DFT results

PBEsol predicts that a slab model of the (010) surface of FeLiO6Pb2 (about 8 Å thick (on the ordered crystal's own axes), with Sn for the outermost Pb) has a mean distance to the closest neighbouring atom of 1.941 Å, a vertical distance between the top and bottom atoms of 6.151 Å and a nearest-neighbour distance from a substitution site to the rest of the slab of 1.995 Å.
r2SCAN predicts that Ag2P2Sr (space group I4/mmm, tetragonal) (on the lattice of SrPd2P2) has a mean distance to the closest neighbouring atom of 2.509 Å and an average nearest-neighbor distance at the 4-coordinate Ag site of 2.526 Å.
r2SCAN predicts that the (10-10) AsFeMn surface (space group P-62m, hexagonal) (16.1 Å film) has a mean distance to the closest neighbouring atom of 2.421 Å, a film thickness (nucleus to nucleus) of 15.19 Å and a shortest nearest-neighbor distance of 2.328 Å.
r2SCAN predicts that MgPb4Se4Te (space group Imm2, orthorhombic) (on the lattice of Hg4MgSe4Te) has a mean distance to the closest neighbouring atom of 2.650 Å and an average nearest-neighbor distance at the 4-coordinate Pb site of 2.760 Å.
r2SCAN gives CdYZn4 (space group P6/mmm, hexagonal) (on the lattice of MgYZn4) a mean distance to the closest neighbouring atom of 2.663 Å and an average nearest-neighbor distance at the 14-coordinate Cd site of 2.978 Å.
r2SCAN gives Al3In5P4Sb4 (space group R3m, rhombohedral) (on the lattice of In5Al3As4Sb4) a mean distance to the closest neighbouring atom of 2.598 Å and an average nearest-neighbor distance at the 4-coordinate P site of 2.605 Å.
HSE06 gives cadmium monoxide (space group I4/m, tetragonal) (+3.6% uniaxial strain along [100], other dimensions held) a mean distance to the closest neighbouring atom of 2.156 Å, a shortest Cd nearest-neighbour distance of 2.148 Å and a longest Cd–neighbour distance in the first coordination sphere of 2.273 Å.
r2SCAN gives H2RbSi (space group C2, monoclinic) (+2% biaxial strain in the (100) plane, other dimensions held) a mean distance to the closest neighbouring atom of 1.886 Å, a shortest Si nearest-neighbour distance of 1.538 Å and a longest Si–neighbour distance in the first coordination sphere of 1.543 Å.
r2SCAN gives Al4NP2Sb (space group P3m1, trigonal) (on the lattice of Ga4NP2Sb) a mean distance to the closest neighbouring atom of 2.238 Å and an avg. 1NN shell distance (Al site) of 2.330 Å.
PBEsol gives Ge2Si (space group Imm2, orthorhombic) (-4.5% uniaxial strain along [001], other dimensions held) a mean distance to the closest neighbouring atom of 2.370 Å, a shortest Ge nearest-neighbour distance of 2.362 Å and a longest Ge–neighbour distance in the first coordination sphere of 2.418 Å.
r2SCAN gives sodium tetrathioarsenate (space group Pmn21, orthorhombic) (on the lattice of Ag3AsS4) a mean distance to the closest neighbouring atom of 2.386 Å and an average nearest-neighbor distance at the 4-coordinate Na site of 2.800 Å.
r2SCAN gives Ga5P2AsSb2 (space group I-4m2) (-3% biaxial strain in the (001) plane, other dimensions held) a mean distance to the closest neighbouring atom of 2.424 Å, a shortest Sb nearest-neighbour distance of 2.545 Å and a longest Sb–neighbour distance in the first coordination sphere of 2.554 Å.
rVV10 gives lead disulfide (space group R-3m, rhombohedral) (on the lattice of SnS2) a mean distance to the closest neighbouring atom of 2.706 Å and an average nearest-neighbor distance at the 6-coordinate Pb site of 2.706 Å.
r2SCAN+D3(BJ) gives 1T-tantalum disulphide (space group P-3m1, trigonal) (-2.25% uniaxial strain along [11-20], other dimensions held) a mean distance to the closest neighbouring atom of 2.454 Å, a shortest S nearest-neighbour distance of 2.454 Å and a longest S–neighbour distance in the first coordination sphere of 2.464 Å.
HSE06 predicts that the (010) BeGeN2 surface (space group Pna21, orthorhombic) (14.8 Å film) has a mean distance to the closest neighbouring atom of 1.745 Å, a film thickness (nucleus to nucleus) of 13.25 Å and a shortest nearest-neighbor distance of 1.588 Å.
HSE06 gives the (10-11) surface of A-type Y2O3 (space group P-3m1) (22.1 Å film) a mean distance to the closest neighbouring atom of 2.206 Å, a film thickness (nucleus to nucleus) of 21.07 Å and a shortest nearest-neighbor distance of 2.023 Å.